{"compound": "apatite calcium fluoride phosphate", "method": "BLYP", "formation enthalpy [eV atom⁻¹]": -3.06, "expt.": "formation enthalpy = -13744 kJ/mol for Ca10(PO4)6F2 (apatite, 298.15 K)"}
{"compound": "TmTlTe2", "space_group": "R-3m", "system": "300 K", "method": "r2SCAN+rVV10", "phonon thermal conductivity [W/m·K]": 1.3, "isotopically pure κ_ph [W/m·K]": 1.3, "lattice thermal conductivity at a grain size of 100 nm [W/m·K]": 1.0, "lattice thermal diffusivity α_L [mm²/s]": 1.1, "volumetric specific heat at constant volume [MJ/(m³ K)]": 1.23, "heat-capacity-weighted anharmonic linewidth (% of frequency)": 3.0}
{"compound": "Au3Pd4Zr2", "space_group": "C2/m", "method": "r2SCAN", "elastic modulus c44 [GPa]": 81.3, "elastic modulus c55 [GPa]": 50.1, "elastic modulus c66 [GPa]": 80.0, "elastic modulus c15 [GPa]": 17.9, "elastic modulus c25 [GPa]": -0.5, "elastic modulus c35 [GPa]": -17.0}
{"compound": "Ca3Sr3As4P2", "space_group": "P-62m", "method": "r2SCAN+rVV10", "shear modulus G [GPa]": 30.1, "Young's modulus [GPa]": 75.2, "Poisson's ratio ν": 0.25, "crystal density [g/cm3]": 3.74, "bulk modulus B [GPa]": 49.9, "elastic anisotropy (universal index)": 0.04}